monoclinic Pb₆SSeTe₄ (space group C2/m) by r2SCAN+rVV10 (remark: doubtful: it includes the strain energy of another functional's geometry) -> mixing energy relative to Pb₃SeTe₂ and Pb₃STe₂ in the P-3m1 structure 0.966 meV per atom